DFT results

Within DFT (PBEsol), SrMgF4 (Cmc21) is found to have a largest longitudinal piezoelectric stress coefficient of 0.96 C/m², a hydrostatic piezoelectric coefficient of 1.7 pC/N, a largest coupling of a longitudinal thickness vibration of 7.7 %, a least principal strain coefficient in a field along the polar axis of -1.7 pC/N, a largest coupling of a shear thickness vibration of 39.1 % and a largest transverse coefficient e31,f of a clamped film of 1.86 C/m².
Within r2SCAN meta-GGA, BaScO2(OH) (Pmc2_1) is found to have a largest longitudinal piezoelectric stress coefficient of 1.34 C/m², a largest longitudinal piezoelectric strain coefficient of 15.1 pC/N, a largest longitudinal piezoelectric voltage coefficient of 54.7 mV m/N, a largest piezoelectric shear coefficient of 19.9 pC/N, a hydrostatic piezoelectric coefficient of 6.3 pC/N and a largest coupling of a longitudinal thickness vibration of 4.7 %.